{"compound": "ZnZr₂Si₂", "space_group": "Pmmn", "method": "r²SCAN", "unit cell volume (10 atoms) [Å³]": 175.4}
{"compound": "scandium digermanide", "space_group": "Cmcm", "method": "GGA-PBEsol", "unit cell volume [Å³]": 213.2, "number of formula units Z": 4}
{"compound": "Au₃Si", "space_group": "Pm3̄m", "method": "GGA-PBEsol", "unit cell volume (Z = 1) [Å³]": 66.68}
{"compound": "CdO", "space_group": "P4/nmm", "method": "LDA", "unit cell volume (4 atoms) [Å³]": 49.44}
{"compound": "TaYGe", "space_group": "P4/nmm", "method": "HSE", "unit cell volume (Z = 2) [Å³]": 126.3, "volume per atom [Å³]": 21.05}
{"compound": "ZnMgTe₂", "space_group": "P4̄m2", "method": "GGA-PBEsol", "unit cell volume [Å³]": 122.5, "number of formula units Z": 1}
{"compound": "indium(I) oxide", "space_group": "Pn3̄m", "method": "PBE+U", "unit cell volume (6 atoms) [Å³]": 135.6}
{"compound": "PdAl2F6", "space_group": "Fm-3m", "method": "r²SCAN", "remark": "doubtful: two programs disagree under PBEsol", "unit cell volume (Z = 4) [Å³]": 583.9}
{"compound": "AlSiO₃", "space_group": "P3̄1m", "method": "GGA-PBEsol", "unit cell volume (Z = 2) [Å³]": 108.1}
{"compound": "IrTbGe₂", "space_group": "Immm", "method": "r²SCAN", "unit cell volume (32 atoms) [Å³]": 607.0}
{"compound": "ZrSe₅", "space_group": "Cmcm", "method": "rVV10", "unit cell volume (24 atoms) [Å³]": 650.9}
{"compound": "Cd₃ZnTe₄", "space_group": "P4̄3m", "method": "LDA", "unit cell volume [Å³]": 252.5, "number of atoms in the cell": 8, "volume per atom [Å³]": 31.56}
{"compound": "AuCuS₄Cl₂", "space_group": "C2", "method": "SevenNet-0+D3(BJ) (machine-learned potential)", "unit cell volume (Z = 2) [Å³]": 370.8}
{"compound": "PtMgLiP", "space_group": "F4̄3m", "method": "TM", "unit cell volume (16 atoms) [Å³]": 223.1}
{"compound": "Al2CTe", "space_group": "I-42d", "method": "r²SCAN", "unit cell volume [Å³]": 298.7, "number of atoms in the cell": 16}
{"compound": "B1 table salt", "method": "PET-OMATPES (a learned potential that was trained on r2SCAN), at its own relaxed structure and not DFT's", "unit cell volume [Å³]": 174.2, "number of atoms in the cell": 8}